When glassy (ZnO)₀.₇₉₅(Al₂O₃)₀.₂₀₅ is calculated with r2SCAN+rVV10 (remark: a learned potential made the glass), the Cahill-Pohl minimum thermal conductivity at 300 K is 1.1 W/(m K), the glass-limit thermal conductivity from Cahill's formula for T ≫ ΘD is 1.2 W/(m K), the compressional wave velocity is 5.67 km s⁻¹ and the transverse sound velocity vt is 2.91 km s⁻¹. We ran r2SCAN+rVV10 on glassy (PbO)₀.₃₀₅(ZnO)₀.₁₇₉(La₂O₃)₀.₀₅₃(TeO₂)₀.₄₆₃ (remark: a learned potential made the glass) and found that its Cahill-Pohl minimum thermal conductivity at 300 K is 0.49 W/(m K), its glass-limit thermal conductivity from Cahill's formula for T ≫ ΘD is 0.50 W/(m K), its compressional wave velocity is 2.92 km s⁻¹ and its transverse sound velocity vt is 1.54 km s⁻¹. When glassy (ZrO₂)₀.₅₄(HfO₂)₀.₃₈(BaO)₀.₀₈ is calculated with r2SCAN+rVV10 (remark: a learned potential made the glass), the Cahill-Pohl minimum thermal conductivity at 300 K is 0.94 W/(m K), the glass-limit thermal conductivity from Cahill's formula for T ≫ ΘD is 1.0 W/(m K), the compressional wave velocity is 5.10 km s⁻¹ and the transverse sound velocity vt is 2.66 km s⁻¹. We ran r2SCAN+rVV10 on glassy B₂₅C₄₈H₂₇ (at.%, density 2.007 g/cm³) (remark: a learned potential made the glass) and found that its Cahill-Pohl minimum thermal conductivity at 300 K is 1.9 W/(m K), its glass-limit thermal conductivity from Cahill's formula for T ≫ ΘD is 3.3 W/(m K), its compressional wave velocity is 10.6 km s⁻¹ and its transverse sound velocity vt is 5.94 km s⁻¹. When glassy (HfO₂)₀.₅₄₅(La₂O₃)₀.₂₀₁(Al₂O₃)₀.₀₉₇(ZrO₂)₀.₁₅₆ is calculated with r2SCAN+rVV10 (remark: a learned potential made the glass), the Cahill-Pohl minimum thermal conductivity at 300 K is 0.87 W/(m K), the glass-limit thermal conductivity from Cahill's formula for T ≫ ΘD is 0.96 W/(m K), the compressional wave velocity is 4.78 km s⁻¹ and the transverse sound velocity vt is 2.50 km s⁻¹. We ran r2SCAN+rVV10 on amorphous Sn8Te85S7 (remark: a learned potential made the glass; its conductivities tend to be high) and found that its Cahill-Pohl minimum thermal conductivity at 300 K is 0.24 W/(m K), its glass-limit thermal conductivity from Cahill's formula for T ≫ ΘD is 0.24 W/(m K), its compressional wave velocity is 2.22 km s⁻¹ and its transverse sound velocity vt is 1.20 km s⁻¹. We ran r2SCAN+rVV10 on glassy Ge₅Te₇₅Se₂₀ (remark: a learned potential made the glass; its conductivities tend to be high) and found that its Cahill-Pohl minimum thermal conductivity at 300 K is 0.22 W/(m K), its glass-limit thermal conductivity from Cahill's formula for T ≫ ΘD is 0.23 W/(m K), its compressional wave velocity is 2.13 km s⁻¹ and its transverse sound velocity vt is 1.12 km s⁻¹. When glassy (SiO₂)₀.₅₂₆(CaO)₀.₄₂₁(P₂O₅)₀.₀₅₃ is calculated with r2SCAN+rVV10 (remark: a learned potential made the glass), the Cahill-Pohl minimum thermal conductivity at 300 K is 1.0 W/(m K), the glass-limit thermal conductivity from Cahill's formula for T ≫ ΘD is 1.2 W/(m K), the compressional wave velocity is 5.71 km s⁻¹ and the transverse sound velocity vt is 3.20 km s⁻¹. When glassy (HfO₂)₀.₈₄₆(La₂O₃)₀.₀₉₉(SiO₂)₀.₀₅₅ is calculated with r2SCAN+rVV10 (remark: a learned potential made the glass), the Cahill-Pohl minimum thermal conductivity at 300 K is 0.87 W/(m K), the glass-limit thermal conductivity from Cahill's formula for T ≫ ΘD is 0.96 W/(m K), the compressional wave velocity is 4.73 km s⁻¹ and the transverse sound velocity vt is 2.38 km s⁻¹. When glassy Si₂₃Te₇₇ is calculated with r2SCAN+rVV10 (remark: a learned potential made the glass; its conductivities tend to be high), the Cahill-Pohl minimum thermal conductivity at 300 K is 0.22 W/(m K), the glass-limit thermal conductivity from Cahill's formula for T ≫ ΘD is 0.23 W/(m K), the compressional wave velocity is 2.15 km s⁻¹ and the transverse sound velocity vt is 1.17 km s⁻¹. We ran r2SCAN+rVV10 on glassy Hf₀.₈Al₀.₁₅Zr₀.₀₅O₁.₂₃₈N₀.₄₅₈ (remark: a learned potential made the glass) and found that its Cahill-Pohl minimum thermal conductivity at 300 K is 0.95 W/(m K), its glass-limit thermal conductivity from Cahill's formula for T ≫ ΘD is 1.1 W/(m K), its compressional wave velocity is 5.04 km s⁻¹ and its transverse sound velocity vt is 2.60 km s⁻¹. We ran r2SCAN+rVV10 on glassy Ge₈Sb₄₀Se₅₂ (remark: a learned potential made the glass; its conductivities tend to be high) and found that its Cahill-Pohl minimum thermal conductivity at 300 K is 0.27 W/(m K), its glass-limit thermal conductivity from Cahill's formula for T ≫ ΘD is 0.27 W/(m K), its compressional wave velocity is 2.31 km s⁻¹ and its transverse sound velocity vt is 1.25 km s⁻¹. We ran r2SCAN+rVV10 on amorphous Hf89Ba11 oxide (remark: a learned potential made the glass) and found that its Cahill-Pohl minimum thermal conductivity at 300 K is 0.84 W/(m K), its glass-limit thermal conductivity from Cahill's formula for T ≫ ΘD is 0.92 W/(m K), its compressional wave velocity is 4.59 km s⁻¹ and its transverse sound velocity vt is 2.37 km s⁻¹. We ran r2SCAN+rVV10 on glassy (ZrO₂)₀.₆₈₃(Ta₂O₅)₀.₁₆₂(SiO₂)₀.₁₂(Nb₂O₅)₀.₀₃₆ (remark: a learned potential made the glass) and found that its Cahill-Pohl minimum thermal conductivity at 300 K is 0.91 W/(m K), its glass-limit thermal conductivity from Cahill's formula for T ≫ ΘD is 1.0 W/(m K), its compressional wave velocity is 4.95 km s⁻¹ and its transverse sound velocity vt is 2.58 km s⁻¹.